Q: What does rVV10 give for ordered PtS1.5Te0.5 [P3m1, #156] (+1.5% (0001) biaxial strain)?
A: The lowest zone-centre optic mode frequency (negative when imaginary) is 36.48 cm-1.

Task: estimate the DFT-r2SCAN result for TaRh2Cu [Pmmm, #47].
Answer: lowest zone-centre optic mode frequency (negative when imaginary) 115.4 cm-1

Task: estimate the r2SCAN+rVV10 result for PbC2N2S2 [P-1, #2].
Answer: lowest zone-centre optic mode frequency (negative when imaginary) 24.19 cm-1

Q: What does rVV10 give for ZnCdAl2I8 [P1]?
A: The lowest zone-centre optic mode frequency (negative when imaginary) is 25.49 cm-1.